DFT results

intermetallic Ta5WRu4 in P4/mmm by r²SCAN => bulk modulus 262 GPa
In2CdGeSb4 in I-42m by PET-OMat-S+D3(BJ) (machine-learned potential) => bulk modulus 43 GPa